Computed values

| formula | space group | case | theory | mean surface energy γ [J m-2] | isotropic part of the mean tensile surface stress [N/m] |
|---|---|---|---|---|---|
| PtFe7(2 1 1) surface | Im-3m, no. 229 | Fe3Pt-terminated, with 4 Fe beneath and, on the other side, terminated by 4 Fe, with Fe3Pt beneath | r2SCAN | 2.50 | 1.9 |